Computed values

CaF2 (Fm-3m), La on Ca's site next to interstitial H; DFT-HSE06; pair binding energy (energy released on pairing) for neutral pair from neutral constituents: 3.91 eV
Pb (111)/1L-MoTe2; r2SCAN+rVV10; ideal work of separation (unrelaxed): 0.416 J m-2; sheet-to-surface distance: 3.46 Å; work function Φ of the contact: 3.91 eV; vacuum level with the sheet relative to that without it: 0.292 eV
Ba3LaS4 (P2/c, monoclinic), 300 K; r2SCAN+rVV10 (remark: metallic, and in good metals electrons carry most of the heat; the lattice part leaves out scattering by electrons, so may be too high); κL along a in a single 100 nm grain: 4.1 W m-1 K-1; lattice thermal conductivity along the b axis within a single 100 nm grain: 3.9 W m-1 K-1; κL ∥ c (within one 100 nm grain): 4.4 W m-1 K-1
TiGeSb2S6 (P6_322, hexagonal), spin polarisation off; optB86b-vdW; ρ: 3.92 g cm⁻³; Fermi-level density of states: 0.149 per eV per atom
Zn2GeSiAs4 (I-4, tetragonal), p-type transport; HSE06+SOC; maximum power factor divided by relaxation time at room temperature with a Seebeck coefficient magnitude of at least 100 μV/K: 6.9 ×10¹⁰ W/(m K² s); maximum power factor divided by relaxation time at 600 K with a Seebeck coefficient magnitude of at least 100 μV/K: 29 ×10¹⁰ W/(m K² s)
In5AlAs6 (R3, rhombohedral); PBE0; theoretical electronic band gap: 1.36 eV
Ne (Fm-3m, cubic); r2SCAN+D3(BJ) (remark: doubtful: two programs disagree under rVV10); atomic volume: 17.3 Å^3/atom
Sm2B4O9 (P-1, triclinic); DFT-r2SCAN; mh* (13° from b*): 4.2 m_0; effective mass of holes in a direction inclined at 20° to [1−1−1]: 9.2 m_0; effective mass of holes in a direction inclined at 9° to [101]: 15 m_0